With r2SCAN with its own U and V, we obtain for spinel CdCr2Se4 in Fd-3m (on the r2SCAN structure) a Cr spin moment of 3.32 μB.